DFT results

Q: What does Stillinger-Weber (force field) give for triclinic Zn5CdS2Se4 (space group P1, #1)?
A: The incompressibility is 73 GPa.

Q: What does r2SCAN meta-GGA give for SrAl2O(BO3)2 (space group R-3c)?
A: The incompressibility is 104 GPa.

Q: What does r2SCAN+U give for triclinic Li3Cr2(PO4)2F2 (space group P-1, #2)?
A: The incompressibility is 84 GPa.

Task: estimate the GGA-PBEsol result for trigonal Mg2Pd3Sn (space group P-3m1, #164).
Answer: incompressibility 121 GPa